Computed values

- HgPdZr<sub>4</sub> (P4/mmm, no. 123): r2SCAN+SOC unit-cell volume 126.9 Å³, number of atoms in the cell 6
- CaSrLi<sub>2</sub>NaPN<sub>4</sub> (P2<sub>1</sub>, no. 4): HSE06 unit cell volume 253.6 Å³, number of atoms in the cell 20, volume per atom 12.68 Å³
- GaMn<sub>2</sub>Cr (Fm-3m, no. 225): PET-OMat-S (machine-learned potential) unit cell volume (16 atoms) 190.2 Å³
- Mn4Co4BiSb3 (P-43m): r²SCAN (remark: doubtful) volume of the unit cell (Z = 1) 204.5 Å³, volume per atom 17.04 Å³
- AlWS<sub>4</sub> (Cmmm, no. 65): r²SCAN unit-cell volume 228.5 Å³, number of formula units Z 2
- Ga<sub>4</sub>Mo (Immm, no. 71): PBEsol unit-cell volume 168.5 Å³, number of formula units Z 2, volume per atom 16.85 Å³
- Ir<sub>2</sub>Cr<sub>2</sub>C (R-3m, no. 166): r²SCAN unit cell volume (hexagonal axes, 15 atoms) 171.0 Å³, volume per atom 11.40 Å³
- WTiSi (P-62m, no. 189): PBEsol conventional cell volume 133.0 Å³, number of formula units Z 3
- AlMg (R-3m, no. 166): optB88-vdW cell volume V (hexagonal axes, 6 atoms) 119.4 Å³
- SnFe<sub>2</sub>I<sub>8</sub> (C2/m, no. 12): r2SCAN+rVV10 conventional cell volume (22 atoms) 887.3 Å³, volume per atom 40.33 Å³
- CuAu (Pm-3m, no. 221): PBEsol+SOC cell volume 28.26 Å³, number of formula units Z 1
- V<sub>10</sub>Ge<sub>6</sub>C (P-31m, no. 162): r²SCAN unit cell volume (17 atoms) 222.5 Å³
- NbZr<sub>3</sub>N<sub>4</sub> (Pm-3m, no. 221): r²SCAN unit-cell volume 93.73 Å³, number of formula units Z 1
- Ra3V4O13 (C2/c): r²SCAN volume of the conventional unit cell 1418 Å³, number of atoms in the cell 80
- Al<sub>3</sub>Ni<sub>3</sub>Zr<sub>2</sub>Hf (Amm2, no. 38): PET-OMat-S (machine-learned potential) unit cell volume 285.9 Å³, number of formula units Z 2
- Pd<sub>4</sub>SnTe<sub>5</sub>Se<sub>5</sub> (P3m1, no. 156): rev-vdW-DF2 unit cell volume 348.3 Å³, number of formula units Z 1, volume per atom 23.22 Å³
- VHfSe<sub>4</sub> (C2/m, no. 12): r2SCAN+rVV10 conventional cell volume (Z = 2) 274.9 Å³
- InNiMg (P2<sub>1</sub>/m, no. 11): r²SCAN conventional cell volume 113.6 Å³, number of atoms in the cell 6, volume per atom 18.93 Å³
- GaHf<sub>2</sub> (I4/mcm, no. 140): PBEsol cell volume (12 atoms) 229.6 Å³
- Zn<sub>3</sub>MnSr (Pm-3m, no. 221): SevenNet-l3i5 (machine-learned potential) (remark: not the ground state) unit cell volume 108.9 Å³, number of atoms in the cell 5
- Cd<sub>2</sub>CaP<sub>2</sub> (P-3m1, no. 164): PET-OMAD-S (machine-learned potential) volume of the unit cell 108.2 Å³, number of atoms in the cell 5
- Sn<sub>2</sub>CuIn (P-6m2, no. 187): PBEsol unit cell volume (8 atoms) 185.1 Å³
- ZnHgCd<sub>2</sub>Te<sub>3</sub>S (Pmm2, no. 25): Stillinger-Weber (force field) cell volume (8 atoms) 239.1 Å³
- Sc<sub>6</sub>NiS<sub>4</sub> (Cmcm, no. 63): r²SCAN unit cell volume (44 atoms) 807.0 Å³